Formula & Space group & Method & Result \\
\hline
NaLiPbGeBr6 & R3 & GGA-PBEsol & unit cell volume (hexagonal axes) 874.7 Å³; number of atoms in the cell 30 \\
V3Mo3Si2 & R32 & r²SCAN & volume of the unit cell (hexagonal axes, Z = 3) 326.6 Å³ \\
Pb6Mg2Ge11O30 & P3 & r²SCAN+rVV10 & unit cell volume (49 atoms) 627.2 Å³ \\
K2VI3F & Immm & r²SCAN+D3(BJ)-ATM & volume of the conventional unit cell (Z = 2) 439.7 Å³ \\
SnPbMg2SeTe3 & Pm & r²SCAN+rVV10 & cell volume V 262.8 Å³; number of atoms in the cell 8 \\
Na2YScSe4 & P2/m & LDA & volume of the unit cell 181.9 Å³; number of formula units Z 1 \\
InAlS2 & C2/m & SevenNet-0 (machine-learned potential) & cell volume V 440.8 Å³; number of atoms in the cell 16; volume per atom 27.55 Å³ \\
HfTi3Ru2Pt2Sb4 & C2 & HSE & cell volume V 468.7 Å³; number of formula units Z 2 \\
Y2PdAuAl4 & Amm2 & r²SCAN & unit cell volume 305.9 Å³; number of formula units Z 2; volume per atom 19.12 Å³ \\
AuCu I & - & TPSS & volume of the conventional unit cell 28.98 Å³; number of atoms in the cell 2; volume per atom 14.49 Å³ \\
cubic magnesium germanide & - & SCAN & unit-cell volume 255.1 Å³; number of atoms in the cell 12; volume per atom 21.26 Å³ \\
Nb3SCl7 & P3m1 & r²SCAN+rVV10 & unit cell volume 243.0 Å³; number of atoms in the cell 11 \\
V2Fe & Fddd & HSE & unit cell volume (24 atoms) 287.5 Å³ \\
Ni2CoGa & F-43m & OFR2 & unit cell volume 177.2 Å³; number of formula units Z 4; volume per atom 11.08 Å³ \\
LiIr2Sn & Fm-3m & LDA & unit cell volume (16 atoms) 230.1 Å³ \\
HfV3O9 & Cc & r²SCANh & volume of the conventional unit cell 868.9 Å³; number of formula units Z 4; volume per atom 16.71 Å³ \\